DFT results

crystal; symmetry; theory; remark; result
Cu₂GaAlS₄; I4̄2m; DFT (PBEsol); -; "cell volume 290.2 Å³; number of formula units Z 2"
VW4N5; P-6m2; PET-OMAD-S (machine-learned potential); -; cell volume (10 atoms) 97.83 Å³
ZnAl₂SiN₄; Pc; r2SCAN meta-GGA; -; cell volume (Z = 2) 165.4 Å³
Lu₃Cu₆ScIn₂O₁₂; C2/m; r2SCAN+U; -; "cell volume 671.0 Å³; number of atoms in the cell 48"
Cr₅B₂; P4/mbm; r2SCAN meta-GGA; -; cell volume (14 atoms) 149.7 Å³
cesium tellurium iodide; Fm3̄m; HSEsol; -; "cell volume 1576 Å³; number of atoms in the cell 36; volume per atom 43.77 Å³"
HfMoCN; P3m1; MACE-MPA-0 (machine-learned potential); doubtful: it relaxed to a cell whose proportions differ from the given one's by over 8%; cell volume (Z = 1) 43.81 Å³
Cr₂OSI₂; Pmm2; rev-vdW-DF2; -; "cell volume 137.7 Å³; number of atoms in the cell 6"
Ga₈Te; I4/mmm; r2SCAN meta-GGA; -; "cell volume (18 atoms) 358.2 Å³; volume per atom 19.90 Å³"
Ti4IrCu; P4/mmm; HSE06 hybrid DFT; -; cell volume (Z = 1) 92.00 Å³
Cu₂NI; C2; PBE+D3; -; "cell volume 160.8 Å³; number of formula units Z 2"
V₂MoO₈; C2/m; DFT (PBEsol); -; "cell volume 273.5 Å³; number of atoms in the cell 22"
Y₂RuGaC; P4/mmm; r2SCAN meta-GGA; -; cell volume (5 atoms) 94.75 Å³
Li3HS; Pm-3m; r2SCAN+rVV10; -; "cell volume 54.05 Å³; number of formula units Z 1"
gallium antimonide; P4₂/mnm; DFT (PBEsol); -; "cell volume (Z = 4) 241.4 Å³; volume per atom 30.17 Å³"
Cs₂Au; P4₂/mnm; r2SCAN meta-GGA; -; "cell volume (6 atoms) 394.0 Å³; volume per atom 65.67 Å³"
Sr2GeS3; C2/c; DFT (PBEsol); -; "cell volume 596.1 Å³; number of atoms in the cell 24"
BaHCl2; P2/m; PET-MAD-S 1.6 (machine-learned potential); -; cell volume (8 atoms) 199.7 Å³
Co₂RuO₄; Imma; DFT (PBE); -; cell volume (Z = 4) 285.5 Å³
Ti₃Zn₂Ga; Cmmm; DFT (PBEsol); -; cell volume (Z = 2) 178.9 Å³
Ti₂CSi; Pmc2₁; PET-MAD-S 1.6 (machine-learned potential); -; cell volume (Z = 2) 94.59 Å³
Hf₂PtNiGe₂; R3m; DFT (PBEsol); -; "cell volume (hexagonal axes, Z = 3) 317.6 Å³; volume per atom 17.64 Å³"
TlI₇; Pbam; r2SCAN+rVV10; -; cell volume (Z = 2) 654.9 Å³
CoNiGeSi; Pmm2; DFT-LDA; -; cell volume (4 atoms) 46.21 Å³